Calculated properties

Calculations on Dy vacancy in RbDyO2 (R-3m) with r2SCAN with HSE06 band edges yield an emission linewidth at room temperature for electron capture by the -2 charge state of 0.59 eV.
With r2SCAN, we obtain for MnAl intermetallic (No. 221) (+2% (111) biaxial strain) a D(E) averaged from about 0.2 eV below to about 0.2 eV above E<sub>F</sub> of 0.504 states/eV per atom, a mean Fermi speed of 5.480 10⁵ m/s, a spin polarization near E<sub>F</sub> of -46.11 %, a largest on-site spin moment of 3.478 Bohr magnetons, a strain energy of 10.17 meV/atom and a ⟨σ<sub>∥</sub>⟩ (tension positive) of 5.626 GPa. Measurements on unstrained MnAl (τ, P4/mmm) find an ordered moment of 1.94 μB (for Mn).
Calculations on yttrium cobalt silicide (YCo<sub>3</sub>Si<sub>7</sub>) (No. 167) with r2SCAN yield a reflectivity for light of wavelength 450 nm of 49 %, a reflectivity for light of wavelength 550 nm of 51 %, a reflectivity for light of wavelength 633 nm of 52 % and a reflectivity for light of wavelength 650 nm of 52 %.
Calculations on Ag<sub>3</sub>Zn<sub>2</sub>Ga intermetallic (No. 63) with r2SCAN yield a CIELAB lightness L* of 91, an a* of 1, a CIELAB b* (+ yellow, − blue) of -1 and a C*<sub>ab</sub> of 1.
Calculations on GaInNi<sub>2</sub>Co<sub>2</sub>Mn<sub>2</sub> (No. 115) with r2SCAN yield a reflectance trough wavelength of 470 nm and a R<sub>min</sub> at the reflectivity dip of 39 %.
With PBEsol on HSE06 bands+SOC, we obtain for free carriers (electrons) in rhombohedral AlBiO<sub>3</sub> (No. 161) (remark: The mobility isn't shown to be converged with the carriers' mesh of wavevectors; The power factor isn't converged with the carriers' mesh of wavevectors) a carrier drift mobility (300 K) of 72 cm²/(V s), a weighted mobility μ<sub>w</sub> at room temperature of 100 cm²/(V s), a carrier diffusion coefficient at room temperature of 1.9 cm²/s, a τ<sub>m</sub>(300 K) of 21 fs, a conductivity mass (300 K) of 0.51 m_e and a DOS effective mass including valley degeneracy at room temperature of 1.3 m_e.
Calculations on NiCo<sub>3</sub>Cr<sub>12</sub>Nb<sub>4</sub>Ta<sub>4</sub> (No. 12) with r2SCAN (remark: doubtful) yield an average volume per atom of 13.5 A^3/atom.
With r2SCAN+SOC, we obtain for positive charge carriers (holes) in barium titanium sulfide (Ba<sub>2</sub>TiS<sub>4</sub>) (No. 62) a Seebeck coefficient S at T = 900 K and doping concentration 1e+18 cm⁻³ of 753 uV/K, a Seebeck coefficient S at T = 900 K and doping concentration 1e+19 cm⁻³ of 554 uV/K, a Seebeck coefficient S at T = 900 K and doping concentration 1e+20 cm⁻³ of 358 uV/K and a Seebeck coefficient S at T = 900 K and doping concentration 1e+21 cm⁻³ of 167 uV/K.
Calculations on Na3TcBr7 (Cm) with r2SCAN+rVV10 yield an effective mass of holes at 8° to the bc-plane normal of 9.5 m_e.
Calculations on strontium gallium germanide (Sr<sub>2</sub>Ga<sub>5</sub>Ge<sub>3</sub>) (No. 115) with r2SCAN yield an elastic tensor component C<sub>11</sub> of 77.2 GPa, an elastic tensor component C<sub>12</sub> of 63.6 GPa, an elastic tensor component C<sub>13</sub> of 31.4 GPa, an elastic tensor component C<sub>33</sub> of 102 GPa, an elastic tensor component C<sub>44</sub> of 35.6 GPa and an elastic tensor component C<sub>66</sub> of 19.4 GPa.
Calculations on TbVO4 (I41/amd) with r2SCAN yield a formation enthalpy of -3.31 eV/atom.
With r2SCAN, we obtain for zirconium nickel germanide (Zr<sub>2</sub>Ni<sub>3</sub>Ge) (No. 194) a magnitude of e²qQ/h at the Ni site of 5.46 MHz, a highest Ni NQR frequency of 2.91 MHz, a germanium electric field gradient (V<sub>zz</sub>) of 0.63 ×10²¹ V/m², an EFG asymmetry parameter η at the Ge site of 0.00, a magnitude of e²qQ/h at the Ge site of 3.00 MHz and a highest Ge NQR frequency of 0.501 MHz.
With N12, we obtain for Pt<sub>2</sub>TiS<sub>5</sub>Se (No. 156) a D(E) averaged from about 0.2 eV below to about 0.2 eV above E<sub>F</sub> of 0.112 states/eV per atom.
With r2SCAN+rVV10, we obtain for lanthanum tin antimonide (LaSn<sub>2</sub>Sb) (No. 123) an elastic tensor component C<sub>11</sub> of 87.0 GPa, an elastic tensor component C<sub>12</sub> of 58.2 GPa, an elastic tensor component C<sub>13</sub> of 49.3 GPa, an elastic tensor component C<sub>33</sub> of 69.1 GPa, an elastic tensor component C<sub>44</sub> of 25.1 GPa and an elastic tensor component C<sub>66</sub> of 47.7 GPa.
Calculations on MgNa<sub>4</sub>Ge<sub>2</sub>Se<sub>6</sub> (No. 5) with r2SCAN yield an elastic tensor component C<sub>11</sub> of 63.4 GPa, an elastic tensor component C<sub>12</sub> of 15.6 GPa, an elastic tensor component C<sub>13</sub> of 17.2 GPa, an elastic tensor component C<sub>22</sub> of 62.5 GPa, an elastic tensor component C<sub>23</sub> of 14.7 GPa and an elastic tensor component C<sub>33</sub> of 51.4 GPa.
With r2SCAN, we obtain for La<sub>6</sub>CuZn<sub>5</sub> intermetallic (No. 71) a n(Zn 3d) per atom summed over filled states of 9.9 and a band center ε_3d − E<sub>F</sub> of occupied Zn states of -7.19 eV.
With r2SCAN, we obtain for MgFe3Rh4 (Pmmm) an average QTAIM atomic volume of Mg of 4.9 Å3, an average QTAIM atomic volume of Fe of 10.5 Å3 and an average QTAIM atomic volume of Rh of 18.2 Å3.
Calculations on indium gallium nitride (In<sub>3</sub>GaN<sub>4</sub>) (No. 8) with G₀W₀@r2SCAN (with r2SCAN's spin-orbit coupling added) yield a calculated smallest direct gap from G0W0 with spin-orbit coupling of 0.88 eV and a calculated E<sub>g</sub>,dir − E<sub>g</sub> (G0W0+SOC) of 0.00 eV.
Calculations on a (01-13)-oriented surface of 1T-VS<sub>2</sub> (top layer S, then V) with r2SCAN+rVV10 yield a shift of the outer S atoms toward the vacuum, relative to the slab midplane of -0.01 Å.
Calculations on a (110)-oriented surface of niobium nickel silicide (Nb<sub>2</sub>NiSi<sub>2</sub>) (No. 71) (ISPIN = 1) with r2SCAN yield a surface formation energy of 2.39 J m⁻².
Calculations on Li on Be's site in LiBeN (P21/c) with r2SCAN with HSE06 band edges yield an emission linewidth at room temperature for electron capture by the 0 charge state of 0.60 eV.
With r2SCAN, we obtain for KZn2(BO3)Br2 (R32) a potassium electric field gradient (V<sub>zz</sub>) of 0.52 ×10²¹ V/m², an EFG asymmetry parameter η at the K site of 0.00, a magnitude of e²qQ/h at the K site of 0.757 MHz, a highest K NQR frequency of 0.378 MHz, a zinc electric field gradient (V<sub>zz</sub>) of 1.68 ×10²¹ V/m² and an EFG asymmetry parameter η at the Zn site of 0.00.
With HSE06, we obtain for TbIr3B2 (P6/mmm) an intrinsic Seebeck coefficient at room temperature with DOS scattering of -7 uV/K, an intrinsic Seebeck coefficient at 600 K with DOS scattering of -12 uV/K and an intrinsic Seebeck coefficient at 900 K with DOS scattering of -15 uV/K.
With HSE06, we obtain for manganese platinum hafnium oxide (MnPtHfO<sub>6</sub>) (No. 102) an ion-clamped dielectric constant of 6.56, an index of refraction (n) of 2.56, a birefringence of 0.180, an optical reflectivity at photon energies below E<sub>g</sub> of 0.192 and an electronic polarizability α<sub>e</sub> of 15.3 Å³ per formula unit.